| Formula | Space group | Method | Static-limit birefringence Δn(0) at the HSE06 independent-particle level | HSE06 independent-particle refractive index in the long-wavelength limit |
|---|---|---|---|---|
| Pb$_{5}$Cu$_{2}$Se$_{6}$ | Cm, monoclinic | HSE06 with independent particles, at long wavelengths | 0.260 | 3.60 |